DFT results

According to DFT-PBE, CsCl-type CoSi [Pm$\bar{3}$m] has a net moment per formula unit of 0.54 μB. At the r2SCAN0 level, elpasolite InNaCs$_{2}$F$_{6}$ shows a magnetic moment per formula unit of 0.00 μB. According to rev-vdW-DF2, TaSCl$_{2}$ [C2/m] has a magnetic moment per formula unit of 0.00 μB. At the DFT-r2SCAN level, SrMgSn2O6 [R3] shows a net magnetic moment of 0.00 μB/formula unit. According to DFT-r2SCAN, Ni$_{7}$Mn$_{2}$Ca$_{3}$ [R3m] has a net magnetic moment of 10.05 μB/formula unit. According to r2SCAN+rVV10, CoPd2Pt2Ni4 [Imm2] (remark: another spin order may be lower) has a total magnetic moment of 6.75 μB/formula unit. At the DFT-r2SCAN level, Mn2Al15C8 [P2/c] shows a total magnetic moment per formula unit of 0.00 μB. According to DFT-r2SCAN, AlNaCs$_{2}$F$_{6}$ [Fm$\bar{3}$m] has a magnetic moment of 0.00 μB per formula unit. At the DFT-r2SCAN level, TlCu4F7 [Immm] shows a net moment of 2.00 μB/formula unit. According to r2SCANh, Sn$_{2}$Be$_{2}$SbP$_{3}$ [C2] has a total spin moment of 0.00 μB/formula unit. At the DFT-r2SCAN level, AgNi$_{6}$La$_{12}$ [Im$\bar{3}$] shows a total magnetic moment of 0.00 μB/formula unit. At the DFT-r2SCAN level, AlAgS$_{2}$ [P$\bar{4}$m2] shows a total magnetic moment of 0.00 μB per formula unit.